{"formula": "orthorhombic Ru₇Mo", "sg": "Cmm2, no. 35", "xc": "PET-OMat-S (machine-learned potential)", "enthalpy of formation [eV/atom]": 0.0}
{"formula": "orthorhombic BeHg₂Te₃(100)", "sg": "Cmc2₁, no. 36", "case": "Hg termination above Te, from the bulk band edges", "xc": "DFT-HSE06", "surface electron affinity χ [eV]": 4.0}
{"formula": "monoclinic Li₃ScB₂O₆", "sg": "P2₁/c, no. 14", "case": "n-type carriers", "xc": "r2SCAN with spin–orbit coupling", "600 K Seebeck coefficient when doped to 1e+18 carriers per cubic centimeter [uV/K]": -745, "600 K Seebeck coefficient when doped to 1e+19 carriers per cubic centimeter [uV/K]": -547, "600 K Seebeck coefficient when doped to 1e+20 carriers per cubic centimeter [uV/K]": -350, "600 K Seebeck coefficient when doped to 1e+21 carriers per cubic centimeter [uV/K]": -163}
{"formula": "amorphous La₀.₆₁Al₀.₃₉O₁.₁₈₆N₀.₂₀₉", "xc": "r2SCAN+rVV10", "remark": "a learned potential made the glass", "density d [g cm⁻³]": 5.33}